Simulation summary

Q: What does r²SCAN+U give for quadruple perovskite Fe4Cu3DyO12?
A: The principal EFG component Vzz at the Dy site is 0.00 ×10²¹ V/m², the principal EFG component Vzz at the Cu site is -12.9 ×10²¹ V/m², the (Vxx − Vyy)/Vzz at the Cu site is 0.32, the absolute value of eQV_zz/h at the copper nucleus is 68.5 MHz, the highest ν_NQR(Cu) is 34.8 MHz and the principal EFG component Vzz at the Fe site is -1.02 ×10²¹ V/m².

Task: estimate the r2SCAN result for Pt5Nb4Mg (P4/mmm).
Answer: density of states at the Fermi level with spin-orbit coupling 0.42 per eV per atom and cohesive energy including spin-orbit coupling 6.02 eV atom⁻¹